{"formula": "hexagonal KHgSb", "sg": "P63/mmc, #194", "xc": "DFT-PBE", "cell volume V (Z = 2) [Å³]": 218.5}
{"formula": "RuNiAl2", "sg": "P4/mmm", "xc": "DFT-r2SCAN", "cell volume V (Z = 1) [Å³]": 49.97}
{"formula": "scheelite-type SrZnF4", "xc": "DFT-HSE06", "cell volume V (Z = 4) [Å³]": 352.8}
{"formula": "triclinic C11H10F3IN2O3S", "sg": "P-1, #2", "xc": "r²SCAN+rVV10", "cell volume V (Z = 2) [Å³]": 706.2, "volume per atom [Å³]": 11.39}